Calculated properties

1. Co6 La12 Sn1 (space group Im-3): r2SCAN ΔH<sub>f</sub> -0.1 eV per atom
2. LaPt2O4 (space group I41/a): r2SCAN elastic tensor component C<sub>16</sub> 28.7 GPa
3. Cu1 Hf1 Pt1 (space group I4mm): r2SCAN magnitude of e²qQ/h at the Cu site 10.4 MHz, highest nuclear quadrupole resonance frequency of copper 5.22 MHz
4. Ag3 Au2 Zn1 (space group Cmmm): r2SCAN reflectance at a wavelength of 450 nm 66 %, reflectance at a wavelength of 550 nm 81 %, reflectance at a wavelength of 633 nm 89 %, reflectance at a wavelength of 650 nm 89 %